DFT results

HSE06 run on ZrTa2AlC2 (space group P63mc) finished: mean density of states in a window of roughly ±0.4 eV centred on EF = 0.246 states/eV per atom
r2SCAN run on V₄C₃ (space group C2/m, no. 12) finished: volume = 9.9 Å^3/atom
PET-OMAD-S+D3(BJ) (machine-learned potential) run on AgLiCdSiSe₂S₂ (space group P1, no. 1) finished: heat of formation = -0.65 eV per atom
r2SCAN run on Pr₃InO (space group Pm-3m, no. 221) finished: position of the reflectivity dip = 470 nm, reflectance at the local minimum of the reflection spectrum = 56 %
r2SCAN run on Sc₃UCo₆Ge₂ (space group P3m1, no. 156) finished: lattice constant a = 5.047 Å, c = 7.566 Å, D_calc = 8.672 g/cm^3, mean NN distance = 2.502 Å, minimum first-shell distance around Co = 2.363 Å, distance from Co to its farthest first-shell neighbor = 2.946 Å
r2SCAN run on FeGeOS (space group P2₁2₁2₁, no. 19) finished: bulk modulus K = 48 GPa
BEEF-vdW run on TaNi₅ (space group P-62m, no. 189) finished: lowest optical-branch frequency at the BZ center (negative for an imaginary mode) = 133.8 1/cm
r2SCAN run on MgHg₃S₂Te₂ (space group Pm, no. 6), under biaxial strain of +1.6% in the (001) plane, other dimensions fixed finished: lowest optical-branch frequency at the BZ center (negative for an imaginary mode) = 10.01 1/cm